Computed values

* monoclinic In$_2$F$_3$ (C2/m), (110) surface plane, F-terminated, with In beneath, from the bulk band edges: r2SCAN CBM depth below vacuum 3.7 eV
* orthorhombic Ba$_2$YInS$_5$ (Cmc2$_1$): HSE06 optical dielectric constant 5.15, index of refraction (n) 2.27, linear birefringence 0.058, reflectance R (hν < E$_g$) 0.151, electronic polarizability 33.0 Å³ per formula unit
* ZnCl2 (I-42d): r²SCAN + SOC valence-band Δ$_{SO}$ 0.094 eV, valence-band spin-splitting energy 0.00 meV, valence-band spin-splitting constant 0.05 eV Å, spin-splitting energy ΔE (CB) 0.00 meV
* rhombohedral ZnSe (R3m), +1.5% biaxial strain in the (0001) plane: HSE06 calculated energy gap 2.2 eV [expt.: unstrained ZnSe (cubic, F-43m): band gap 2.67 eV (300 K)]
* orthorhombic Mo$_{12}$AlGe$_3$ (Pmmm): r2SCAN Mo 4d electron count per atom (filled states) 5.3, occupied Mo 4d band centre relative to E$_F$ -2.98 eV, Al 3p electron count per atom (filled states) 2.2, occupied Al 3p band centre relative to E$_F$ -3.40 eV, Ge 4s electron count per atom (filled states) 1.2, occupied Ge 4s band centre relative to E$_F$ -10.32 eV
* Cs2TeSe4 (C2/m): r²SCAN+rVV10 C$_{44}$ 8.1 GPa, C$_{55}$ 12.1 GPa, C$_{66}$ 14.2 GPa, C$_{15}$ -6.6 GPa, C$_{25}$ -4.7 GPa, C$_{35}$ -4.7 GPa
* monoclinic ZrMoS$_4$ (Pm), +3% biaxial strain in the (001) plane, other dimensions held: rVV10 density of states N(E) averaged over approximately E$_F$ ± 0.2 eV 0.744 states/eV per atom, strain energy E$_s$ 22.40 meV per atom, mean in-plane stress (negative in compression) 5.506 GPa
* YNi3ZnAl (P2/m): HSE06 E$_{form}$ -0.5 eV/atom
* trigonal Sr$_3$MgGe$_2$O$_8$ (P-3m1): r2SCAN energy spacing of the two uppermost valence bands 0.08 eV
* orthorhombic ScGe (Immm): r2SCAN wavelength of the dip in reflectivity 400 nm, reflectance at the local minimum of the reflection spectrum 42 %
* Y7Ga16Sb (Amm2), (111) surface, another cut: r2SCAN surface energy per unit area 0.9 J/m^2
* rhombohedral RbNbO$_3$ (R3m), on the lattice of KNbO3: r2SCAN wavenumber of the lowest-lying optical phonon at the Brillouin zone centre (negative if imaginary) 174.5 1/cm